Simulation summary

Crystal & Functional & Calculated absorption onset relative to the band gap [eV] & Birefringence at 589 nm & n at 589 nm & expt. \\
\hline
willemite (Zn$_2$SiO$_4$) & an independent-particle absorption spectrum (r2SCAN, shifted to HSE06's gap) & 0.35 & 0.020 & 1.69 & size of the birefringence 0.02 (rhombohedral), refractive index 1.691 (willemite, at 589 nm) \\